cubic MgZrAuAg (F4̄3m, cubic) by optB86b-vdW → unit cell volume 298.2 Å³, number of atoms in the cell 16, volume per atom 18.64 Å³
orthorhombic MoVB₄ (Immm, orthorhombic) by PET-OMat-S (machine-learned potential) → volume of the unit cell 100.2 Å³, number of atoms in the cell 12
hexagonal SnSe₂ (P6₃/mmc, hexagonal) by rev-vdW-DF2 → unit cell volume 150.1 Å³, number of atoms in the cell 6
tetragonal Ba₄H₄ICl₃ (P4mm, tetragonal) by r2SCAN+rVV10 → unit cell volume (Z = 1) 295.7 Å³
trigonal HfZr₂CN₂ (P3m1, trigonal) by PET-OMat-S (machine-learned potential) → unit cell volume (6 atoms) 73.80 Å³, volume per atom 12.30 Å³
fcc Co by PBE → unit-cell volume 43.36 Å³, number of atoms in the cell 4, volume per atom 10.84 Å³
C16 Zr2Ni (I4/mcm) by PET-OMat-S (machine-learned potential) → volume of the unit cell (12 atoms) 221.4 Å³
cubic Li₃SbTe₄ (P4̄3m, cubic) by PBE → unit cell volume (Z = 1) 318.5 Å³